Calculated properties

compound & space group & case & functional & remark & result \\
\hline
GeSi3Ti2 & C222_1 & V(Si) migration, path: the easiest & r2SCAN on a learned potential's paths & - & migration barrier 0.57 eV \\
C7H20Cl3CoN4O5 & Pc & - & r2SCAN+rVV10 & - & electrons per atom (filled shells, N 2p) 3.9; band centre from the valence band top (filled shells, N 2p) -5.58 eV; electrons per atom (filled shells, H 1s) 0.6; band centre from the valence band top (filled shells, H 1s) -5.65 eV; electrons per atom (filled shells, Co 3d) 7.4; band centre from the valence band top (filled shells, Co 3d) -0.94 eV \\
Ga5AlAs2Sb4 & C2 & on the lattice of Ga5AlP2Sb4 & r²SCAN & - & calculated smallest direct gap 0.879 eV \\
Pd3S8V2 & P-3m1 & - & r2SCAN+rVV10 and r2SCAN & - & strongest infrared line 575 cm-1; strongest infrared line's intensity 987 km/mol; total infrared intensity 1177 km/mol; highest polar longitudinal frequency 589 cm-1 \\
a-Tb0.7Ba0.3O0.98N0.25/4H-SiC heterojunction & - & - & r2SCAN with hybrid band edges & a learned potential made the glass; this method failed a lab check: barrier for electrons; 4f levels left out & electron barrier -0.123 eV \\
Ag4Ba2Sb3Sn & P-4m2 & - & r2SCAN+rVV10 & - & states at Fermi level with spin-orbit coupling 0.30 per eV per atom \\
BaO3Pd2 & I4_1/amd & (100) face & r²SCAN & - & work function 3.84 eV \\
Hf2N2O & I4/mmm & at 600 K & r²SCAN & - & median free path (heat carriers) 48 nm; median speed (heat carriers) 3.3 km/s; median lifetime (heat carriers) 15 ps \\
WTe2 & Pmn21 & - & r²SCAN & without LO-TO splitting & top optical phonon 240 cm-1 \\
Co4PtV & P6/mmm & - & r²SCAN & - & sizes of spin moments (with spin-orbit coupling, V) 1.61 μB; sizes of spin moments (with spin-orbit coupling, Co) 1.83 μB; sizes of spin moments (with spin-orbit coupling, Pt) 0.16 μB; net spin moment (with spin-orbit coupling) 5.18 μB per formula unit \\
O4PSc & P6_3mc & - & r²SCAN & - & electron density of states mass 8.3 m_e; effective density of conduction states at 300 K 6e+20 per cm³; distance to the next conduction band 0.08 eV; hole mass 2.9 m_e; hole density of states mass 13 m_e; effective density of valence states at 300 K 1.1e+21 per cm³ \\
ZnIn2Te2S2 & P1 & - & r2SCAN+rVV10 and r2SCAN & - & largest shear thickness coupling k2 2.5 %; largest clamped film e31f 0.23 C/m²; largest harvesting figure 0.52 GPa \\
S4SeTe2Y4 & C2/m & - & r2SCAN+rVV10 & - & mean phonon frequency (Y) 143 cm-1; mean phonon frequency (Te) 97 cm-1; mean phonon frequency (Se) 110 cm-1; mean phonon frequency (S) 245 cm-1 \\
a-GePTeS (atomic ratio Ge:P:Te:S = 13:10:37:40) & - & - & r2SCAN+rVV10 & a learned potential made the glass; the alloy has partly unmixed & mean Born charge (Ge) 2.72 e; mean Born charge (P) 1.67 e; mean Born charge (S) -1.50 e; mean Born charge (Te) 0.21 e \\
Mg5Y & R32 & (10-10) face, 8.0 Å film & r²SCAN & - & density of states within about 0.2 eV of the Fermi level 0.694 states/eV per atom \\
KSSeSm & R3m & - & HSE & 4f levels left out & calculated least direct gap 3.48 eV \\